{"formula": "Ba₂La₂Se₅", "sg": "Cmce", "case": "600 K", "xc": "r2SCAN+rVV10", "50% thermal conductivity accumulation frequency at 100 nm grain size [cm-1]": 40, "90% thermal conductivity accumulation frequency at 100 nm grain size [cm-1]": 114}